Calculated properties

- tetragonal TiNi₄ (I4/m, No. 87): HSE06 unit cell volume (10 atoms) 112.7 Å³
- InGa2P2Sb (Imm2): PBEsol unit cell volume 292.9 Å³, number of formula units Z 2
- orthorhombic LaZr₃ (Pmm2, No. 25): r²SCAN+D3(BJ) unit cell volume 101.8 Å³, number of atoms in the cell 4
- monoclinic ZrO₂ (P2₁/c, No. 14): r²SCAN+rVV10 unit cell volume (Z = 4) 140.2 Å³